r²SCAN gives TiCo4In (No. 216) an EFG tensor eigenvalue V_zz for Ti of 0.00 ×10²¹ V/m², an EFG tensor eigenvalue V_zz for Co of -4.86 ×10²¹ V/m², a η_Q(Co) of 0.00, an absolute value of the nuclear quadrupole coupling constant of cobalt of 49.4 MHz, a highest Co NQR frequency of 10.6 MHz and an EFG tensor eigenvalue V_zz for In of 0.00 ×10²¹ V/m².

r²SCAN gives SrMg2In (No. 129) an EFG tensor eigenvalue V_zz for Sr of 2.71 ×10²¹ V/m², a η_Q(Sr) of 0.00, an absolute value of the nuclear quadrupole coupling constant of strontium of 20.0 MHz, a highest Sr NQR frequency of 3.34 MHz, an EFG tensor eigenvalue V_zz for In of -3.24 ×10²¹ V/m² and a η_Q(In) of 0.00.

r²SCAN gives IrAg2Zn5 (No. 139) an EFG tensor eigenvalue V_zz for Ag of 4.30 ×10²¹ V/m² and a η_Q(Ag) of 0.00.

r²SCAN predicts that CsMn2P2 (I4/mmm) has an EFG tensor eigenvalue V_zz for Cs of -6.22 ×10²¹ V/m², a η_Q(Cs) of 0.00, an absolute value of the nuclear quadrupole coupling constant of cesium of 0.516 MHz, a highest Cs NQR frequency of 0.111 MHz, an EFG tensor eigenvalue V_zz for Mn of 5.00 ×10²¹ V/m² and a η_Q(Mn) of 0.00.

r2SCAN+U predicts that alpha-cobalt orthosilicate has an EFG tensor eigenvalue V_zz for Si of 1.61 ×10²¹ V/m² and a η_Q(Si) of 0.95.

r²SCAN gives Ca8GaSn2 (No. 12) an EFG tensor eigenvalue V_zz for Ga of 3.27 ×10²¹ V/m², a η_Q(Ga) of 0.50, an absolute value of the nuclear quadrupole coupling constant of gallium of 13.5 MHz, a highest Ga NQR frequency of 7.04 MHz, an EFG tensor eigenvalue V_zz for Sn of 5.32 ×10²¹ V/m² and a η_Q(Sn) of 0.86.

r²SCAN predicts that Na2MnV2S6 (C2/m) has an EFG tensor eigenvalue V_zz for Na of -0.60 ×10²¹ V/m², a η_Q(Na) of 0.34, an absolute value of the nuclear quadrupole coupling constant of sodium of 1.51 MHz, a highest Na NQR frequency of 0.770 MHz, an EFG tensor eigenvalue V_zz for Mn of 2.88 ×10²¹ V/m² and a η_Q(Mn) of 0.59.

r²SCAN predicts that Ta2Fe3Si (No. 194) has an EFG tensor eigenvalue V_zz for Si of -1.88 ×10²¹ V/m² and a η_Q(Si) of 0.00.

r2SCAN+rVV10 predicts that Mg3In2F8 (No. 12) has an EFG tensor eigenvalue V_zz for In of -9.28 ×10²¹ V/m², a η_Q(In) of 0.14, an absolute value of the nuclear quadrupole coupling constant of indium of 173 MHz and a highest In NQR frequency of 28.8 MHz.

r2SCAN+rVV10 predicts that TbZrSb (No. 139) has an EFG tensor eigenvalue V_zz for Zr of -1.20 ×10²¹ V/m², a η_Q(Zr) of 0.06, an absolute value of the nuclear quadrupole coupling constant of zirconium of 5.12 MHz, a highest Zr NQR frequency of 1.54 MHz, an EFG tensor eigenvalue V_zz for Sb of 2.19 ×10²¹ V/m² and a η_Q(Sb) of 0.00.

r²SCAN predicts that Mn3SnC (Pm-3m) has an EFG tensor eigenvalue V_zz for Mn of -10.8 ×10²¹ V/m², a η_Q(Mn) of 0.16, an absolute value of the nuclear quadrupole coupling constant of manganese of 86.1 MHz, a highest Mn NQR frequency of 25.7 MHz, an EFG tensor eigenvalue V_zz for Sn of 4.84 ×10²¹ V/m² and a η_Q(Sn) of 0.00.

r2SCAN+rVV10 predicts that La4AsP2N (No. 63) has an EFG tensor eigenvalue V_zz for As of 10.5 ×10²¹ V/m², a η_Q(As) of 0.18, an absolute value of the nuclear quadrupole coupling constant of arsenic of 79.0 MHz, a highest As NQR frequency of 39.7 MHz, an EFG tensor eigenvalue V_zz for P of 0.93 ×10²¹ V/m² and a η_Q(P) of 0.86.

r2SCAN+rVV10 gives K2Na2SeS (No. 99) an EFG tensor eigenvalue V_zz for Na of 0.20 ×10²¹ V/m², a η_Q(Na) of 0.67, an absolute value of the nuclear quadrupole coupling constant of sodium of 0.511 MHz, a highest Na NQR frequency of 0.274 MHz, an EFG tensor eigenvalue V_zz for Se of 2.91 ×10²¹ V/m² and a η_Q(Se) of 0.00.

r²SCAN gives rubidium hexaboride (No. 221) an EFG tensor eigenvalue V_zz for Rb of 0.00 ×10²¹ V/m², an EFG tensor eigenvalue V_zz for B of -1.65 ×10²¹ V/m², a η_Q(B) of 0.00, an absolute value of the nuclear quadrupole coupling constant of boron of 1.62 MHz and a highest B NQR frequency of 0.810 MHz.

r²SCAN gives Ti5Ru4Rh (P4/mmm) an EFG tensor eigenvalue V_zz for Rh of -3.74 ×10²¹ V/m² and a η_Q(Rh) of 0.00.

r2SCAN+U predicts that Mg2FeMoO6 (No. 1) has an EFG tensor eigenvalue V_zz for Fe of 15.5 ×10²¹ V/m², a η_Q(Fe) of 0.20, an EFG tensor eigenvalue V_zz for Mo of 5.40 ×10²¹ V/m², a η_Q(Mo) of 0.62, an absolute value of the nuclear quadrupole coupling constant of molybdenum of 2.87 MHz and a highest Mo NQR frequency of 0.810 MHz.

r²SCAN predicts that TaNbMo (No. 107) has an EFG tensor eigenvalue V_zz for Ta of 1.67 ×10²¹ V/m², a η_Q(Ta) of 0.00, an absolute value of the nuclear quadrupole coupling constant of tantalum of 128 MHz, a highest Ta NQR frequency of 27.4 MHz, an EFG tensor eigenvalue V_zz for Nb of -0.74 ×10²¹ V/m² and a η_Q(Nb) of 0.00.

r²SCAN predicts that Ni3Zn4 (No. 176) has an EFG tensor eigenvalue V_zz for Ni of 0.61 ×10²¹ V/m², a η_Q(Ni) of 0.46, an absolute value of the nuclear quadrupole coupling constant of nickel of 2.39 MHz and a highest Ni NQR frequency of 1.24 MHz.

r²SCAN predicts that Ca6ZnIn (No. 139) has an EFG tensor eigenvalue V_zz for Zn of -1.48 ×10²¹ V/m², a η_Q(Zn) of 0.00, an absolute value of the nuclear quadrupole coupling constant of zinc of 4.37 MHz, a highest Zn NQR frequency of 1.31 MHz, an EFG tensor eigenvalue V_zz for In of 2.64 ×10²¹ V/m² and a η_Q(In) of 0.00.

r²SCAN gives CoPd2Pt (No. 99) an EFG tensor eigenvalue V_zz for Co of -5.67 ×10²¹ V/m², a η_Q(Co) of 0.00, an absolute value of the nuclear quadrupole coupling constant of cobalt of 57.6 MHz and a highest Co NQR frequency of 12.3 MHz.

r2SCAN+rVV10 gives Ba3AlSe4Cl (No. 62) an EFG tensor eigenvalue V_zz for Al of -0.83 ×10²¹ V/m², a η_Q(Al) of 0.37, an absolute value of the nuclear quadrupole coupling constant of aluminum of 2.96 MHz, a highest Al NQR frequency of 0.864 MHz, an EFG tensor eigenvalue V_zz for Cl of -2.50 ×10²¹ V/m² and a η_Q(Cl) of 0.88.

r²SCAN predicts that Cu6SnGe (No. 25) has an EFG tensor eigenvalue V_zz for Sn of 2.53 ×10²¹ V/m², a η_Q(Sn) of 0.24, an EFG tensor eigenvalue V_zz for Ge of -2.41 ×10²¹ V/m², a η_Q(Ge) of 0.79, an absolute value of the nuclear quadrupole coupling constant of germanium of 11.4 MHz and a highest Ge NQR frequency of 1.80 MHz.

r²SCAN gives TiNb3Cr8 (No. 156) an EFG tensor eigenvalue V_zz for Ti of 0.45 ×10²¹ V/m², a η_Q(Ti) of 0.00, an absolute value of the nuclear quadrupole coupling constant of titanium of 2.70 MHz and a highest Ti NQR frequency of 0.580 MHz.

r²SCAN predicts that La2TiPt4Ga3 (No. 115) has an EFG tensor eigenvalue V_zz for La of 6.50 ×10²¹ V/m², a η_Q(La) of 0.37, an absolute value of the nuclear quadrupole coupling constant of lanthanum of 32.4 MHz, a highest La NQR frequency of 6.84 MHz, an EFG tensor eigenvalue V_zz for Ti of 0.97 ×10²¹ V/m² and a η_Q(Ti) of 0.00.

r²SCAN predicts that Sc3RuGa3Ge2 (No. 189) has an EFG tensor eigenvalue V_zz for Ge of -6.92 ×10²¹ V/m², a η_Q(Ge) of 0.00, an absolute value of the nuclear quadrupole coupling constant of germanium of 32.8 MHz and a highest Ge NQR frequency of 5.47 MHz.

r²SCAN gives Ba2RhZrO6 (No. 225) an EFG tensor eigenvalue V_zz for Ba of 0.00 ×10²¹ V/m², an EFG tensor eigenvalue V_zz for Rh of 0.00 ×10²¹ V/m², an EFG tensor eigenvalue V_zz for Zr of 0.00 ×10²¹ V/m², an EFG tensor eigenvalue V_zz for O of 7.58 ×10²¹ V/m², a η_Q(O) of 0.00 and an absolute value of the nuclear quadrupole coupling constant of oxygen of 4.69 MHz.

r²SCAN gives Pd7AuTe2 (No. 139) an EFG tensor eigenvalue V_zz for Te of -4.46 ×10²¹ V/m² and a η_Q(Te) of 0.00.

r2SCAN+rVV10 gives PdCrSe4 (C2/m) an EFG tensor eigenvalue V_zz for Cr of 1.41 ×10²¹ V/m², a η_Q(Cr) of 0.47, an absolute value of the nuclear quadrupole coupling constant of chromium of 5.11 MHz and a highest Cr NQR frequency of 2.65 MHz.

r²SCAN gives Mg2PtGa6 (No. 12) an EFG tensor eigenvalue V_zz for Mg of 0.97 ×10²¹ V/m², a η_Q(Mg) of 0.05, an absolute value of the nuclear quadrupole coupling constant of magnesium of 4.67 MHz and a highest Mg NQR frequency of 1.40 MHz.

r²SCAN predicts that Li3Y3ZrSe8 (R-3m) has an EFG tensor eigenvalue V_zz for Zr of -0.53 ×10²¹ V/m², a η_Q(Zr) of 0.00, an absolute value of the nuclear quadrupole coupling constant of zirconium of 2.24 MHz and a highest Zr NQR frequency of 0.672 MHz.

r²SCAN predicts that CaScMg4 (No. 12) has an EFG tensor eigenvalue V_zz for Ca of 2.06 ×10²¹ V/m², a η_Q(Ca) of 0.32, an absolute value of the nuclear quadrupole coupling constant of calcium of 2.03 MHz, a highest Ca NQR frequency of 0.430 MHz, an EFG tensor eigenvalue V_zz for Sc of 1.48 ×10²¹ V/m² and a η_Q(Sc) of 0.47.

r²SCAN gives Y2BiO5 (No. 14) an EFG tensor eigenvalue V_zz for Bi of -35.2 ×10²¹ V/m², a η_Q(Bi) of 0.20, an absolute value of the nuclear quadrupole coupling constant of bismuth of 359 MHz and a highest Bi NQR frequency of 59.6 MHz.